First-principles data

With r²SCAN+rVV10, we obtain for P-3m1 Ge2As2Te5(0001) on P63/mmc MoS2(0001) a work of separation of 0.285 J/m², a shortest distance across of 3.54 Å and an interface dipole of -0.148 eV. Calculations on cubic Ir(111) on top of face-centered cubic Ag(111), coincidence cell 3 with r²SCAN+rVV10 yield a work of separation of 3.09 J/m², a shortest distance across of 2.65 Å and a contact potential of 1.06 eV.